LiH$_{2}$N (space group C2/c) | HSE06+D3 | unit cell volume (16 atoms) 128.1 Å³
Ga3P2N (space group P3m1) | DFT-r2SCAN | unit cell volume (6 atoms) 103.2 Å³
CoGe$_{4}$As$_{2}$ (space group P$\bar{3}$m1) | DFT-r2SCAN | unit cell volume 125.4 Å³ | number of atoms in the cell 7
Mg2STe (space group R3m) | PET-MAD-S 1.6 (machine-learned potential) | unit cell volume (hexagonal axes, 24 atoms) 666.5 Å³
NaAg$_{2}$YCl$_{6}$ (space group R$\bar{3}$) | TM | unit cell volume (hexagonal axes) 746.8 Å³ | number of formula units Z 3
half-Heusler TiNiSb | MACE-MPA-0 (machine-learned potential) | unit cell volume 207.0 Å³ | number of formula units Z 4
orthorhombic yttrium indate | DFT-r2SCAN | unit cell volume 258.6 Å³ | number of formula units Z 4 | volume per atom 12.93 Å³
cubic lanthanum aluminium oxide | r2SCAN+D4 | unit cell volume 53.77 Å³ | number of atoms in the cell 5